compound, symmetry, case, method, remark, strain averaged over the two transverse directions [%]
tetragonal AlB₄N₅, I4̄m2, uniaxial strain ε = -1% along [110], r²SCAN, -, 0.233
trigonal BiTeF, P3m1, uniaxial strain ε = +0.8% along [112̄0], HSE06+D3, -, -0.017
tetragonal SnAuCu, I4/mmm, uniaxial strain ε = +3% along [110], r²SCAN, -, -0.979
rhombohedral Cd₅SSeTe₃, R3m, uniaxial strain ε = -1.6% along [0001], HSE, -, 0.475
trigonal Ga₂In₂As₃Sb, P3m1, uniaxial strain ε = +0.8% along [11̄00], r²SCAN, -, -0.213
monoclinic Bi₂CuS₃F, P2₁/m, uniaxial strain ε = +1% along [010], GGA-PBEsol, "doubtful: the cells may differ in a second way, such as a distortion that only some of them made, so their differences needn't come from the stated change", 0.536